Computed values

Calculations on Al1 Cu3 Ga2 Te6 [Cm] (Cm site ordering, fraction of unlike pairs = 40%) with r2SCAN+D3(BJ)-ATM (remark: doubtful: it includes the strain energy of another functional's geometry) yield an energy relative to the P31m order of -14.58 meV/atom.